Task: estimate the r²SCAN result for Hf3NbZn2 in P4/mmm.
Answer: cell volume V (Z = 1) 111.7 Å³

Q: What does GGA-PBE give for ZrCu2Cd in Fm-3m?
A: The volume of the conventional unit cell is 263.2 Å³ and the number of atoms in the cell is 16.

Task: estimate the PET-MAD-S 1.6 (machine-learned potential) result for Cu3Au-type PdAu3.
Answer: unit-cell volume 68.32 Å³ and number of formula units Z 1

Q: What does r²SCAN give for C3 Nb3 Pd4 in I4/mmm?
A: The unit cell volume is 270.0 Å³, the number of formula units Z is 2 and the volume per atom is 13.50 Å³.

Task: estimate the GGA-PBEsol result for Pd1 Zn3 in Pm-3m.
Answer: unit-cell volume (Z = 1) 54.79 Å³ and volume per atom 13.70 Å³

Q: What does PET-OMat-S (machine-learned potential) give for Hf3 N8 Si3 in Pm?
A: The cell volume V (14 atoms) is 188.7 Å³.

Task: estimate the r²SCAN result for Sc4TeSe in Cmcm.
Answer: unit-cell volume (24 atoms) 507.0 Å³

Q: What does vdW-DF-cx give for Al2 Pt1 Ru1 in P4/mmm?
A: The cell volume is 54.50 Å³, the number of atoms in the cell is 4 and the volume per atom is 13.63 Å³.